Boltzmann equation in PET-MAD, on a structure that the potential relaxed and DFT didn't run on Br2 Cs1 In1 O3 Te1 (space group P-1), temperature: 300 finished: relative coherence contribution to the lattice thermal conductivity at 300 K (BTE, machine-learned potential) = 37.65 %, MLIP-BTE ratio of four-phonon to total scattering for heat-conducting modes at T = 300 K = 15.2 %, phonon MFP at 50% of cumulative κL at 300 K from the Boltzmann transport equation with an MLIP = 4.0 nm, κph(300 K) along a from Boltzmann transport with a machine-learned force field = 0.46 W/m-K, BTE-calculated LTC along the b axis at 300 K using a machine-learning force field (MLFF) = 0.62 W/m-K, κL along c at 300 K (MLIP-BTE) = 0.30 W/m-K
r2SCAN+rVV10 run on Se1 Te1 W1 (space group P-3m1), T/K = 300 finished: κL along a in a single 100 nm grain = 17 W/m-K, b-axis κph within one 100 nm crystallite = 17 W/m-K, c-axis lattice thermal conductivity of a single 100 nm grain = 0.35 W/m-K
r2SCAN run on Mg1 Pd2 Y1 (space group Fm-3m) finished: shear modulus = 25.2 GPa, modulus of elasticity = 69.5 GPa, Poisson's ratio = 0.38, ρ_calc = 7.14 g/cm³, K = 95.8 GPa, universal anisotropy index A^U = 0.00
r2SCAN+rVV10 with HSE06 band edges run on film of rhombohedral MoS2(0001) on orthorhombic YScO3(110) finished: Ev(MoS2) - Ev(YScO3) = 0.48 eV, Ec(MoS2) - Ec(YScO3) = -4.41 eV
r2SCAN+rVV10 run on cubic AuZn(110) grown on orthorhombic YFeO3(100) (remark: this method failed a lab check: work of separation) finished: work of separation = 1.17 J m⁻²
r2SCAN run on Mg2 O8 P2 Sr1 (space group P-3) (remark: without LO-TO splitting) finished: highest Γ-point phonon frequency = 1192 cm⁻¹
r2SCAN+rVV10 run on hexagonal SrPd5(10-10) grown on cubic Nb3Au(110) finished: work of separation = 4.87 J m⁻², shortest nearest-neighbour distance across the interface = 2.49 Å, work function difference (SrPd5 minus Nb3Au) = 1.16 eV
r2SCAN run on Cu1 La2 O6 Pt1 (space group C2/m) finished: enthalpy of formation = -2.25 eV per atom
HSE06 run on MnCo2Ge (space group Fm-3m), +0.8% biaxial strain in the (001) plane finished: total magnetic moment per atom = 1.34 μB/atom; vs expt.: unstrained MnCo2Ge (Fm-3m): saturation moment per atom = 1.33 μB (bulk)
r2SCAN+rVV10 run on As2 Se2 Te1 (space group R-3m) finished: ⟨V_Bader⟩(As) = 18.7 Å³, ⟨V_Bader⟩(Te) = 28.6 Å³, ⟨V_Bader⟩(Se) = 28.7 Å³
HSE06 run on CsPbGaF6 (space group P312) finished: calculated minimum direct energy gap = 6.15 eV, calculated band gap including spin-orbit coupling = 5.50 eV, calculated spin-orbit-corrected direct band-gap energy = 5.78 eV
r2SCAN run on In6 O12 Re1 (space group R-3) finished: maximum local magnetic moment = 0.43 μB, magnetization = 0.00 T, energy of the lowest non-ferromagnetic order relative to the ferromagnetic state = -1 meV per magnetic atom
revTPSS run on ferroselite (FeSe2) finished: Fe spin moment = 0.00 μB
PBEsol run on Cs1 F6 Ge1 Li1 (space group P312), (0001) in-plane biaxial strain of -3% finished: lowest q = 0 optical phonon frequency ν_opt (minus sign if imaginary) = 51.38 cm⁻¹
HSE06 run on C14 Laves phase TiCr2, (0001) in-plane biaxial strain of -1% finished: density of electronic states g(E) within roughly 0.4 eV on either side of the Fermi level = 0.441 states/eV per atom, total energy per atom referenced to zero strain = 2.919 meV per atom, average in-plane stress (tensile positive) = -3.575 GPa
r2SCAN run on Pt3 Rh1 Sc2 Si4 (space group P-4m2) finished: Drude plasma energy ħΩ_p = 4.36 eV, Fermi-surface rms average of vF = 5.50 ×10⁵ m/s, resistivity–mean free path product (ρλ) = 14.7 ×10⁻¹⁶ Ω m², minimum plasma frequency = 4.28 eV, maximum plasma frequency = 4.50 eV, resistivity scaling figure of merit ρλ for the best axis = 14.6 ×10⁻¹⁶ Ω m²
r2SCAN+SOC run on Ag1 O8 V3 (space group P21/m), hole-type charge carriers (remark: The undoped crystal's own electrons and holes change the coefficient by 10 μV/K or more up to 10¹⁸ per cm³ at 600 K and up to 10²⁰ at 900 K, and the second set's often at heavier doping and lower temperature too. Those values, of which some even have their sign reversed, hang on the gap, and on giving electrons and holes the same relaxation time. r2SCAN usually makes a gap too narrow. HSE06 gives these bands a gap of 2.04 eV; The holes are so heavy that they may hop rather than move in bands, which the calculation assumes) finished: Seebeck coefficient at 300 K and a carrier concentration of 1e+18 cm⁻³ = 766 μV K⁻¹, Seebeck coefficient at 300 K and a carrier concentration of 1e+19 cm⁻³ = 568 μV K⁻¹, Seebeck coefficient at 300 K and a carrier concentration of 1e+20 cm⁻³ = 369 μV K⁻¹, Seebeck coefficient at 300 K and a carrier concentration of 1e+21 cm⁻³ = 170 μV K⁻¹
r2SCAN+U+rVV10 run on Br6 Cr1 Na1 Tl2 (space group P21/c) finished: thallium 6s occupation number per atom = 2.0, centroid of the occupied Tl 6s PDOS (E_VBM = 0) = -3.35 eV, thallium 6p occupation number per atom = 0.8, chromium 3d occupation number per atom = 4.5, centroid of the occupied Cr 3d PDOS (E_VBM = 0) = -2.55 eV, bromine 4p occupation number per atom = 5.4
r2SCAN run on Bi1 Pt4 Sb3 Sr2 (space group P-4m2) finished: reflectivity at 450 nm = 32 %, reflectivity at 550 nm = 53 %, reflectivity at 633 nm = 54 %, reflectivity at 650 nm = 54 %
r2SCAN run on Lu3 P6 Y1 Zr2 (space group Amm2) finished: first-shell Lu bond distance (max.) = 2.773 Å
HSE06 run on TlGa3O6 (space group Pna21), carriers: electrons finished: me* (HSE06, lightest direction) = 0.24 m_e, HSE06 electron effective mass along the heaviest direction = 0.25 m_e, assured m*_DOS,e (HSE06) = 0.24 m_e, HSE06 conduction-band complexity factor = 1, assured Fermi surface complexity factor for electrons from HSE06 = 1, smallest HSE06-calculated vertical energy difference between the electron band and the next band near the CB edge = 1.95 eV
r2SCAN run on ordered InP0.5As0.5 (space group P3m1), (0001) in-plane biaxial strain of +2.4% (remark: without LO-TO splitting) finished: highest Γ-point phonon frequency = 319 cm⁻¹
r2SCAN run on Li3SmSb2 (space group P-3m1) finished: shear modulus = 35.9 GPa, modulus of elasticity = 85.3 GPa, Poisson's ratio = 0.19, ρ_calc = 5.24 g/cm³, K = 45.8 GPa, universal anisotropy index A^U = 0.92
r2SCAN with HSE06 band edges run on Zn4P6ON12 (space group I-43m), interstitial N finished: transition level ε(+/0) measured from the VBM = 1.31 eV, transition level ε(+/0) measured down from the CBM = 3.32 eV, transition level ε(0/−) measured from the VBM = 3.18 eV, transition level ε(0/−) measured down from the CBM = 1.45 eV